crystal & symmetry & functional & interband ε$_{2}$ at 0.5 eV & interband ε$_{2}$ at 0.75 eV & interband ε$_{2}$ at 1 eV & interband ε$_{2}$ at 1.25 eV & interband ε$_{2}$ at 1.5 eV & interband ε$_{2}$ at 2 eV \\
\hline
CaZn$_{4}$Sn$_{3}$ & P4/mmm & DFT-r2SCAN & 54 & 43 & 34 & 41 & 26 & 22 \\